Simulation summary

* Cd₆S₅Te (space group C2, #5): PBEsol unit cell volume 625.8 Å³, number of formula units Z 2
* NiSb (space group Fm3̄m, #225): PBE unit cell volume (Z = 4) 145.2 Å³
* 1T-NiTe2 (space group P-3m1): rev-vdW-DF2 unit cell volume (Z = 1) 67.91 Å³
* B2 CoAl (space group Pm-3m): PBE unit cell volume (2 atoms) 23.18 Å³
* Cu₂TiTe₂ (space group P3̄m1, #164): PBE unit cell volume 105.8 Å³, number of formula units Z 1, volume per atom 21.16 Å³
* Li₂TiTeO₆ (space group Pnn2, #34): r²SCAN unit cell volume 209.0 Å³, number of formula units Z 2
* NiCuZnGa (space group F4̄3m, #216): r²SCAN unit cell volume 195.0 Å³, number of atoms in the cell 16, volume per atom 12.19 Å³
* RuIrSn6 (space group P4/n): PBEsol unit cell volume (Z = 8) 1410 Å³, volume per atom 22.03 Å³
* W₄Ru₃Co (space group I4/mmm, #139): r²SCAN unit cell volume (16 atoms) 229.5 Å³, volume per atom 14.34 Å³
* Cs2CrVCl6 (space group C2/m): r2SCAN+U unit cell volume (20 atoms) 567.4 Å³
* HgF2 (space group P42/mnm): PET-MAD-S 1.6+D3(BJ) (machine-learned potential) unit cell volume 99.73 Å³, number of atoms in the cell 6
* NdRu₂B₂ (space group Fddd, #70): r²SCAN unit cell volume 592.0 Å³, number of atoms in the cell 40
* CdHgZnTe3 (space group P3m1): Stillinger-Weber (force field) unit cell volume 191.1 Å³, number of formula units Z 1, volume per atom 31.85 Å³
* SrAgZn₂Si₂ (space group P3̄m1, #164): BEEF-vdW unit cell volume 120.4 Å³, number of formula units Z 1
* HfTa₂Nb₂ (space group P1̄, #2): PBEsol unit cell volume 91.36 Å³, number of atoms in the cell 5
* Pd₃Ni₄ (space group R3m, #160): PBEsol unit cell volume (hexagonal axes, 21 atoms) 260.6 Å³
* Eu₃Ir₄Ge₄ (space group I4̄3m, #217): r²SCAN unit cell volume (22 atoms) 447.7 Å³
* Rb₂PdCuCl₆ (space group Fm3̄m, #225): PBEsol unit cell volume (40 atoms) 907.1 Å³, volume per atom 22.68 Å³
* Lu₂ScCuO₆ (space group P1̄, #2): MACE-MPA-0+D3(BJ) (machine-learned potential) unit cell volume (10 atoms) 117.4 Å³
* MgHgCdSe₃ (space group P3m1, #156): PET-OMAD-S (machine-learned potential) unit cell volume (Z = 2) 332.3 Å³
* InGaAsSb (space group Pm, #6): PET-OMAD-S (machine-learned potential) unit cell volume 227.3 Å³, number of formula units Z 2, volume per atom 28.41 Å³
* Ti3V2C5 (space group C2/m): r2SCAN+SOC unit cell volume 191.9 Å³, number of atoms in the cell 20
* Y₃PdAg₂ (space group P4/mmm, #123): PBEsol unit cell volume (6 atoms) 133.4 Å³
* Ga₄SnS₇ (space group Pmn2₁, #31): r²SCAN unit cell volume (Z = 2) 576.7 Å³